ordered Rb0.5Li0.5F (C2/c, No. 15) / r2SCAN / mean Bader charge (Rb) 0.89 e / mean Bader charge (Li) 0.90 e / mean Bader charge (F) -0.90 e
Mo2P2Sb3 (P4/mmm, No. 123) / r2SCAN+rVV10 / calculated band gap 0.00 eV
ordered Mg0.4Cd0.4Zn0.2Se (Imm2, No. 44) / PET-OMat-S (machine-learned potential) / bulk modulus 47 GPa
O6Sc2Sr3 (I4/mmm, No. 139), Sr vacancy (V_Sr), 4e site at (0, 0, 0.18), most favorable growth conditions for the defect / r2SCAN with HSE06 band edges (remark: further charges may be stable) / formation energy with Fermi level in mid gap 0.41 eV
CoNiO2 (R-3m, No. 166), +1.2% isotropic strain within the (0001) plane / r2SCAN / lowest optical phonon at the zone centre (negative if imaginary) 195.8 cm⁻¹
Ba2InPbP (P21/m) / r2SCAN+rVV10 / permittivity at 633 nm (ε1) 6.8 / permittivity at 633 nm (ε2) 12
NiO3Y (R-3c, No. 167) / r2SCAN+U / interband ε2 (3 eV) 2.4 / interband ε2 (5 eV) 1.7
ordered K0.5Na0.5SrCl3 (R3, No. 146) / PBEsol+D3(BJ) (remark: doubtful) / hole mass (harmonic mean over directions) 1.924 m_e
AgGa3Sc6 (P21/m, No. 11) / r2SCAN / electrons per atom (filled shells, Ga 4p) 2.6 / band centre from the Fermi level (filled shells, Ga 4p) -2.18 eV
MgGa2O4 (P4122) / r2SCAN / rms displacement along one axis at 0 K (Mg) 0.047 Å / rms displacement along one axis at 0 K (Ga) 0.035 Å / rms displacement along one axis at 0 K (O) 0.050 Å
Sr2CdBiSb (Cmc21) / r2SCAN+rVV10 / field gradient Vzz (Sb) 17.7 ×10²¹ V/m² / field gradient's asymmetry (Sb) 0.79 / quadrupole coupling size (Sb) 232 MHz / highest NQR line (Sb) 63.5 MHz
melt-quenched amorphous 68.9SnO2-11.1Ga2O3-11.1HfO2-8.9SiO2 (mol%) / r2SCAN+rVV10 (remark: a learned potential made the glass) / harmonic heat capacity (100 K) 0.159 J/(g K) / harmonic heat capacity (150 K) 0.238 J/(g K) / harmonic heat capacity (200 K) 0.301 J/(g K) / harmonic heat capacity (250 K) 0.349 J/(g K) / harmonic heat capacity (300 K) 0.385 J/(g K) / harmonic heat capacity (400 K) 0.433 J/(g K)